Computed values

chalcopyrite AgGaSe2 [I-42d], Ga on Ag's site, in the growth that favours it most
functional: r²SCAN with HSE06 band edges
remark: further charges may be stable
formation energy with Fermi level at valence band top (charge +2): -0.56 eV
formation energy with Fermi level at valence band top (charge +1): 0.41 eV
formation energy with Fermi level at valence band top (charge 0): 1.50 eV

K2Sn2Se5 [C2/c, #15]
functional: r²SCAN+rVV10
rms displacement along one axis at 298 K (K): 0.173 Å
rms displacement along one axis at 298 K (Sn): 0.122 Å
rms displacement along one axis at 298 K (Se): 0.138 Å

Ca8In2O11 [P1, #1], ISPIN = 1
functional: DFT (r2SCAN)
computed band gap: 3.55 eV

Al3.778Bi0.222C3 [R-3m, #166], random mixed crystal
functional: DFT (r2SCAN)
remark: The cell didn't keep the structure that is given, since its atoms moved up to 1.0 Å from their sites, so its values are those of a distorted form
volume: 12.0 Å³ per atom

RhAuBi4 [C2/c, #15]
functional: r²SCAN+rVV10
permittivity at 633 nm (ε1): 0.57
permittivity at 633 nm (ε2): 27

La2CuSbS6 [P2_1/c, #14], (010) surface plane, terminated by 2 S, with La beneath
functional: DFT (r2SCAN)
surface energy: 0.54 J/m²

TlYW2O8 [I-4], (114) surface
functional: DFT (r2SCAN)
remark: perhaps lowered by a distortion
surface energy: 0.31 J/m²

D03-ordered CrFe3
functional: DFT (r2SCAN)
reflectance (450 nm): 54 %
reflectance (550 nm): 57 %
reflectance (633 nm): 61 %
reflectance (650 nm): 60 %